First-principles data

Task: estimate the HSE06 with spin–orbit coupling result for zinc nitride (Ia-3).
Answer: S_undoped(600 K) with DOS scattering -715 μV K⁻¹ and S_undoped(900 K) with DOS scattering -454 μV K⁻¹

Task: estimate the HSE06 with spin–orbit coupling result for Cu2ZrTeSe2 (C2/m).
Answer: S_undoped(300 K) with DOS scattering 688 μV K⁻¹, S_undoped(600 K) with DOS scattering 392 μV K⁻¹ and S_undoped(900 K) with DOS scattering 287 μV K⁻¹

Task: estimate the r2SCAN with spin–orbit coupling result for potassium molybdenum sulfide (KMo3S3) (P63/m) (remark: The undoped crystal's own electrons and holes change the coefficient by 10 μV/K or more up to 10²⁰ per cm³ at 300 K, up to 10²⁰ at 600 K and up to 10²⁰ at 900 K, and the second set's often at heavier doping and lower temperature too. Those values, of which some even have their sign reversed, hang on the overlap, and on giving electrons and holes the same relaxation time. r2SCAN can close a real gap. HSE06 gives these bands no gap).
Answer: S_undoped(600 K) with DOS scattering -5 μV K⁻¹ and S_undoped(900 K) with DOS scattering -2 μV K⁻¹

Q: What does r2SCAN with spin–orbit coupling give for strontium palladium titanium oxide (Sr2PdTiO6) (I4/m) (remark: The undoped crystal's own electrons and holes change the coefficient by 10 μV/K or more up to 10¹⁸ per cm³ at 600 K and up to 10¹⁹ at 900 K, and the second set's often at heavier doping and lower temperature too. Those values, of which some even have their sign reversed, hang on the gap, and on giving electrons and holes the same relaxation time. r2SCAN usually makes a gap too narrow. HSE06 gives these bands a gap of 2.27 eV)?
A: The S_undoped(600 K) with DOS scattering is -868 μV K⁻¹ and the S_undoped(900 K) with DOS scattering is -596 μV K⁻¹.

Q: What does HSE06 with spin–orbit coupling give for skutterudite iridium triphosphide (Im-3)?
A: The S_undoped(600 K) with DOS scattering is 613 μV K⁻¹ and the S_undoped(900 K) with DOS scattering is 396 μV K⁻¹.

Q: What does r2SCAN with spin–orbit coupling give for TeSe3O (P1) (remark: The undoped crystal's own electrons and holes change the coefficient by 10 μV/K or more up to 10¹⁸ per cm³ at 900 K, and the second set's often at heavier doping and lower temperature too. Those values hang on the gap, and on giving electrons and holes the same relaxation time. r2SCAN usually makes a gap too narrow. HSE06 gives these bands a gap of 1.97 eV)?
A: The S_undoped(900 K) with DOS scattering is -259 μV K⁻¹.

Q: What does r2SCAN with spin–orbit coupling give for CuAlOSe (P4/nmm) (remark: The undoped crystal's own electrons and holes change the coefficient by 10 μV/K or more up to 10²¹ per cm³ at 300 K, up to 10²¹ at 600 K and up to 10²¹ at 900 K, and the second set's often at heavier doping and lower temperature too. Those values hang on the overlap, and on giving electrons and holes the same relaxation time. r2SCAN can close a real gap. HSE06 gives these bands no gap)?
A: The S_undoped(600 K) with DOS scattering is -20 μV K⁻¹ and the S_undoped(900 K) with DOS scattering is -31 μV K⁻¹.

Q: What does r2SCAN with spin–orbit coupling give for gold scandium oxide (Au3ScO6) (P-1) (remark: The undoped crystal's own electrons and holes change the coefficient by 10 μV/K or more up to 10¹⁸ per cm³ at 900 K, and the second set's often at heavier doping and lower temperature too. Those values hang on the gap, and on giving electrons and holes the same relaxation time. r2SCAN usually makes a gap too narrow. HSE06 gives these bands a gap of 2.52 eV)?
A: The S_undoped(600 K) with DOS scattering is 402 μV K⁻¹ and the S_undoped(900 K) with DOS scattering is 60 μV K⁻¹.

Task: estimate the HSE06 with spin–orbit coupling result for GaSiTe3 (P-31m).
Answer: S_undoped(300 K) with DOS scattering 471 μV K⁻¹, S_undoped(600 K) with DOS scattering 147 μV K⁻¹ and S_undoped(900 K) with DOS scattering -8 μV K⁻¹

Task: estimate the r2SCAN with spin–orbit coupling result for copper molybdenum telluride (Cu2MoTe4) (I-42m) (remark: The undoped crystal's own electrons and holes change the coefficient by 10 μV/K or more up to 10¹⁹ per cm³ at 600 K and up to 10²⁰ at 900 K, and the second set's often at heavier doping and lower temperature too. Those values hang on the gap, and on giving electrons and holes the same relaxation time. r2SCAN usually makes a gap too narrow. HSE06 gives these bands a gap of 0.71 eV).
Answer: S_undoped(300 K) with DOS scattering 575 μV K⁻¹, S_undoped(600 K) with DOS scattering 335 μV K⁻¹ and S_undoped(900 K) with DOS scattering 244 μV K⁻¹

Task: estimate the r2SCAN with spin–orbit coupling result for BaAsSe2 (C2).
Answer: S_undoped(900 K) with DOS scattering -756 μV K⁻¹

Task: estimate the r2SCAN with spin–orbit coupling result for Ba2TiSe3S (Immm) (remark: The undoped crystal's own electrons and holes change the coefficient by 10 μV/K or more up to 10²⁰ per cm³ at 300 K, up to 10²⁰ at 600 K and up to 10²¹ at 900 K, and the second set's often at heavier doping and lower temperature too. Those values, of which some even have their sign reversed, hang on the gap, and on giving electrons and holes the same relaxation time. r2SCAN usually makes a gap too narrow. HSE06 gives these bands a gap of 0.36 eV).
Answer: S_undoped(300 K) with DOS scattering -119 μV K⁻¹, S_undoped(600 K) with DOS scattering -97 μV K⁻¹ and S_undoped(900 K) with DOS scattering -85 μV K⁻¹

Q: What does r2SCAN with spin–orbit coupling give for vacancy-ordered double perovskite potassium hexabromoplatinate(IV) (remark: The undoped crystal's own electrons and holes change the coefficient by 10 μV/K or more up to 10¹⁸ per cm³ at 900 K, and the second set's often at heavier doping and lower temperature too. Those values hang on the gap, and on giving electrons and holes the same relaxation time. r2SCAN usually makes a gap too narrow. HSE06 gives these bands a gap of 1.94 eV)?
A: The S_undoped(600 K) with DOS scattering is -986 μV K⁻¹ and the S_undoped(900 K) with DOS scattering is -678 μV K⁻¹.

Task: estimate the r2SCAN with spin–orbit coupling result for marcasite FeTe2 (Pnnm) (remark: The undoped crystal's own electrons and holes change the coefficient by 10 μV/K or more up to 10¹⁹ per cm³ at 600 K and up to 10²⁰ at 900 K, and the second set's often at heavier doping and lower temperature too. Those values hang on the gap, and on giving electrons and holes the same relaxation time. r2SCAN usually makes a gap too narrow).
Answer: S_undoped(300 K) with DOS scattering 654 μV K⁻¹, S_undoped(600 K) with DOS scattering 354 μV K⁻¹ and S_undoped(900 K) with DOS scattering 237 μV K⁻¹

Q: What does r2SCAN with spin–orbit coupling give for Sr2Bi2O2Se3 (C2/m) (remark: The undoped crystal's own electrons and holes change the coefficient by 10 μV/K or more up to 10¹⁸ per cm³ at 900 K, and the second set's often at heavier doping and lower temperature too. Those values hang on the gap, and on giving electrons and holes the same relaxation time. r2SCAN usually makes a gap too narrow. HSE06 gives these bands a gap of 1.24 eV)?
A: The S_undoped(600 K) with DOS scattering is 630 μV K⁻¹ and the S_undoped(900 K) with DOS scattering is 389 μV K⁻¹.

Task: estimate the HSE06 with spin–orbit coupling result for calcium gold scandium selenide (CaAuScSe3) (P21/m).
Answer: S_undoped(300 K) with DOS scattering -183 μV K⁻¹, S_undoped(600 K) with DOS scattering -92 μV K⁻¹ and S_undoped(900 K) with DOS scattering -50 μV K⁻¹